First-principles data

## Zr5HfC5 [Cm, no. 8]
r²SCAN results
shear elastic modulus: 150 GPa
Young modulus: 358 GPa